Simulation summary

MgK3Rb3Cl8 (space group No. 166) by r²SCAN+SOC => spin splitting of the valence band 0.00 meV, coefficient α of the SOC-induced valence-band spin splitting 0.00 eV Å, conduction-electron spin splitting 0.00 meV, spin-splitting coefficient α for conduction electrons 0.00 eV Å
Al4NP2As (space group No. 25), neutral missing phosphorus atom (v_P) (site 1 of 2), 32-atom simulation cell by HLE17 => total spin moment ms of the cell 1.005 μB, largest local magnetic moment (spin contribution) 0.108 μB
GaGeSbSe (space group No. 156) by r²SCAN+rVV10 => nearest-neighbour Ga–Ge distance 2.42 Å, nearest-neighbour Ga–Se distance 2.51 Å, nearest-neighbour Ge–Sb distance 2.61 Å
Nb3KO8 (space group No. 63) by PBEsol (remark: the highest polar mode's) => νTO(Γ) 976 cm^-1
Cs2PuBr6 (space group P-3m1) by HISS => largest local magnetic moment (spin contribution) 4.087 μB
FeTlCl5 (space group No. 2) by HSE06 => calculated minimum direct energy gap 2.94 eV, calculated band gap with SOC 2.76 eV
TaSr2N3 (space group No. 36), electron transport by HSE06+SOC => Seebeck coefficient S at T = 900 K and doping concentration 1e+18 cm⁻³ -565 μV K⁻¹, Seebeck coefficient S at T = 900 K and doping concentration 1e+19 cm⁻³ -368 μV K⁻¹, Seebeck coefficient S at T = 900 K and doping concentration 1e+20 cm⁻³ -188 μV K⁻¹, Seebeck coefficient S at T = 900 K and doping concentration 1e+21 cm⁻³ -100 μV K⁻¹
PaSc3Rb3S8 (space group No. 166) by r²SCAN+rVV10 => formation energy relative to the convex hull 13 meV/atom, cohesion energy 5.11 eV atom⁻¹, volumetric mass density 3.71 g/cc, formation energy with SOC -2.000 eV atom⁻¹
Cr4Nb2C3 (space group No. 51) by r2SCAN => volumetric mass density 6.73 g/cc, energy relative to competing phases 69 meV/atom, cohesion energy 5.74 eV atom⁻¹, DOS at EF 0.18 per eV per atom
Ni2MnIn (space group Fm-3m), double counting: fixed, bands: r2scan, kelvin: 600, wavelength: 5000 by r²SCAN+DMFT at 600 K with a fixed double counting => energy gap of the paramagnetic phase in the DMFT optical-response calculation 0.0 eV, 5000 nm optical reflectivity within DMFT 88 %, α(5000 nm) from DMFT 34.5 per μm, conductivity spectral weight from 0 to 0.5 eV in DMFT, normalised to its band-theory value 121 %, DMFT solar absorptance of a flat surface 38.1 %, DMFT luminous transmittance of a 10 nm thick metallic film 27 %
AcSbS3 (space group C2/c) by r²SCAN+rVV10 => magnetic moment per atom 0.00 μB/atom
Tl4Rb2O7 (space group No. 162) by r²SCAN shifted to the HSE06 gap => calculated energy difference ΔE (absorption onset minus band gap) 0.25 eV, photon energy hν at the 10 per micron onset of direct absorption 2.31 eV, coefficient of direct absorption for 589 nm light 8.8 per μm, photovoltaic efficiency limit of a 0.5 μm film from direct optical transitions 26.2 %
KGeTe3 (space group No. 2) by r²SCAN+rVV10 => 24 component of the elastic stiffness tensor in Voigt notation 0.5 GPa, 25 component of the elastic stiffness tensor in Voigt notation -4.6 GPa, 26 component of the elastic stiffness tensor in Voigt notation -3.1 GPa, 34 component of the elastic stiffness tensor in Voigt notation -6.7 GPa, 35 component of the elastic stiffness tensor in Voigt notation 0.5 GPa, 36 component of the elastic stiffness tensor in Voigt notation 2.7 GPa
Nb4GeB2P (space group P-6m2) by r2SCAN => imaginary part of the interband dielectric function at 3 eV 16, imaginary part of the interband dielectric function at 5 eV 15
Ga2CuAgO4 (space group No. 187), Ag_Cu–Cu_Ag double antisite, charge: 0 by r2SCAN => defect formation energy E_form of a closely spaced antisite pair 0.31 eV
Zn2RuY8 (space group No. 12) by r2SCAN => μ_Ru 0.06 μB
PbHgNa2 (space group No. 63) by r2SCAN => imaginary part of the interband dielectric function at 0.5 eV 20, imaginary part of the interband dielectric function at 0.75 eV 46, imaginary part of the interband dielectric function at 1 eV 46, imaginary part of the interband dielectric function at 1.25 eV 40, imaginary part of the interband dielectric function at 1.5 eV 28, imaginary part of the interband dielectric function at 2 eV 19
La2ScN3 (space group Cm) by r2SCAN => volumetric mass density 6.19 g/cc, energy relative to competing phases 70 meV/atom, cohesion energy 6.05 eV atom⁻¹
In2Cu2Co (space group No. 156) by MVS => near-Fermi-level density of states (DOS, window half-width ≈ 0.2 eV) 0.702 states/eV per atom, spin polarization P close to the Fermi level -56.03 %
Ga2BaTe4 (space group No. 66) by r²SCAN+SOC (remark: The undoped crystal's own electrons and holes change the coefficient by 10 μV/K or more up to 10¹⁸ per cm³ at 600 K and up to 10¹⁹ at 900 K, and the second set's often at heavier doping and lower temperature too. Those values, of which some even have their sign reversed, hang on the gap, and on giving electrons and holes the same relaxation time. r2SCAN usually makes a gap too narrow. HSE06 gives these bands a gap of 0.95 eV) => undoped Seebeck coefficient α at room temperature (scattering rate ∝ DOS) -1013 μV K⁻¹, undoped Seebeck coefficient α at 600 K (scattering rate ∝ DOS) -532 μV K⁻¹, undoped Seebeck coefficient α at 900 K (scattering rate ∝ DOS) -368 μV K⁻¹
(310) γ-Mg2GeO4 surface by r2SCAN => specific surface energy 1.86 J/m2
YRu3Si7 (space group R-3c) by r2SCAN => resistivity × MFP, worst axis 31.9 ×10⁻¹⁶ Ω m²
ScYO2Se (space group No. 11), missing selenium atom (v_Se) by r²SCAN with HSE06 band edges (remark: further charges may be stable) => transition level ε(2+/+) measured from the VBM 1.60 eV, transition level ε(2+/+) measured down from the CBM 1.65 eV, transition level ε(+/0) measured from the VBM 2.35 eV, transition level ε(+/0) measured down from the CBM 0.90 eV
CrVMo2O6 (space group R3) by r²SCAN+U => cell volume per atom 11.0 A^3/atom
K4MnSc3Te8 (space group R-3m) by r²SCAN+rVV10 => density of states at the Fermi level with spin-orbit coupling 0.23 per eV per atom
Fe2O4B (space group No. 26) by r²SCAN+U => effective mass of holes in the a direction 6.7 m_0
Nb3TaC4 (space group No. 65), spin-orbit: if heavy by Eliashberg theory (on r²SCAN's linear response, with PBEsol's spin-orbit correction) => r2SCAN superconducting transition temperature from isotropic Eliashberg theory including any spin-orbit correction 13.9 K, superconducting transition temperature from anisotropic Eliashberg theory in r2SCAN, including any correction for spin-orbit coupling 14.0 K, electron-phonon coupling constant λ 0.94, Allen–Dynes logarithmic average frequency 24.2 meV, linear specific heat coefficient γel (r2SCAN, incl. any SOC correction) 12.05 mJ/(mol K²), clean-limit London penetration depth (r2SCAN, with any spin-orbit correction) 39 nm
Na5GeAs3 (space group No. 14) by r2SCAN => Vzz at the Ge nucleus -3.44 ×10²¹ V/m², asymmetry parameter η of the Ge EFG tensor 0.85, unsigned quadrupole coupling constant (QCC) of Ge 16.3 MHz, frequency of the uppermost Ge NQR line 2.55 MHz
Ba7MnFe6F34 (space group C2/m) by r²SCAN+U and HSE06 => total (electronic + ionic) dielectric constant 11.2
Al4NiMg (space group No. 51) by r2SCAN => intraband plasma frequency 5.05 eV, √⟨v_F²⟩ 7.61 ×10⁵ m/s, λ × ρ0 16.0 ×10⁻¹⁶ Ω m², smallest intraband plasma frequency 4.38 eV, largest principal plasma frequency 5.60 eV, ρλ product along the best axis 13.6 ×10⁻¹⁶ Ω m²
Sr2FeO4 (space group I4/mmm) by r2SCAN => magnetic moment per atom 0.55 μB/atom
Zn2CdO3 (space group No. 156) by SCAN0 => calculated lowest direct bandgap 2.313 eV